Mn2OS [P2_1/m] / GGA-PBE / total magnetic moment per formula unit: 0.00 μB
SnReS2Se2 [C2/m] / HSE (remark: another spin order may be lower) / total magnetic moment per formula unit: 2.76 μB
Rb2NiVCl6 [Fm-3m] / r²SCAN+U / total magnetic moment per formula unit: 5.0 μB
Ga(IO3)3 [P63] / r²SCAN / total magnetic moment per formula unit: 0.00 μB